When ScSi in contact with Si(001), with Hf segregated at the interface is calculated with r2SCAN meta-GGA, the interface energy is 0.70 J/m².
We ran r2SCAN meta-GGA on RuAl in contact with InGaAs$_2$(001) and found that its interface energy is 1.20 J/m².
We ran r2SCAN meta-GGA on YSb on SiGe(110) and found that its interface energy is 0.83 J/m².
We ran r2SCAN meta-GGA on Yb3Ge5 on diamond(110) and found that its interface energy is 4.27 J/m².
We ran r2SCAN meta-GGA on Sc$_5$Si$_3$ in contact with BeTe(001) and found that its interface energy is 0.06 J/m².